Simulation summary

Within r2SCAN + SOC, PbS3 in P21/m (remark: The undoped crystal's own electrons and holes change the coefficient by 10 μV/K or more up to 10¹⁸ per cm³ at 600 K and up to 10¹⁹ at 900 K, and the second set's often at heavier doping and lower temperature too. Those values hang on the gap, and on giving electrons and holes the same relaxation time. r2SCAN usually makes a gap too narrow. HSE06 gives these bands a gap of 0.60 eV) is found to have a undoped Seebeck coefficient (third, 300 K) of -281 μV/K, a undoped Seebeck coefficient (third, 600 K) of -31 μV/K and a undoped Seebeck coefficient (third, 900 K) of 98 μV/K.